Task: estimate the r2SCAN meta-GGA result for Ca1 F6 Ge1(011̄2) (space group R3̄, No. 148) (top layer F, then 2 F).
Answer: position of filled surface states above the valence band edge 0.62 eV and average surface stress (f_xx + f_yy)/2 (positive in tension) 0.2 N/m